Calculated properties

1. Ba3SrRh2O9 in P-3m1: TASK density of electronic states g(E) within roughly 0.4 eV on either side of the Fermi level 0.336 states/eV per atom, spin polarization near the Fermi level -94.44 %, maximum local spin moment 1.157 Bohr magnetons
2. VCl2 in C2/m, no. 12: r²SCAN+D3(BJ) calculated VBM–CBM gap 2.34 eV
3. SnGe2O4 in P4_2/mbc, no. 135, for T = 300 K: r²SCAN percentage ratio of third-order to harmonic forces under classical thermal sampling 16, percent of heat-carrying phonon scattering due to four-phonon processes 5, percentage contribution of tunneling to thermal conductivity 4
4. Ga0.5625Al0.4375N/Al0.9375In0.0625N interface on AlN(0001): HSE06 with spin–orbit coupling (remark: this method failed a lab check: barrier for holes) band offset VBM(Al0.4375Ga0.5625N) − VBM(In0.0625Al0.9375N) 0.278 eV